{"formula": "indium aluminum sulfide (InAlS3)", "sg": "#36", "xc": "r2SCAN+rVV10", "E_above_hull [meV per atom]": 77, "cohesive energy of the solid [eV per atom]": 4.06, "volumetric mass density [g/cm³]": 3.78}
{"formula": "strontium calcium bismuth fluoride (SrCaBiF2)", "sg": "#107", "xc": "r2SCAN meta-GGA", "average atomic basin volume of strontium from Bader analysis [Å³]": 18.2, "average atomic basin volume of calcium from Bader analysis [Å³]": 13.4, "average atomic basin volume of bismuth from Bader analysis [Å³]": 49.9, "average atomic basin volume of fluorine from Bader analysis [Å³]": 14.2}
{"formula": "TaNb5Mo6", "sg": "Immm", "xc": "r2SCAN meta-GGA", "bulk modulus B_0 [GPa]": 229}
{"formula": "palladium oxide (Pd2O3)", "sg": "#65", "xc": "r2SCAN meta-GGA", "maximum ρλ over the transport axes [×10⁻¹⁶ Ω m²]": 60.6, "spin polarization P of the electric current [%]": 9}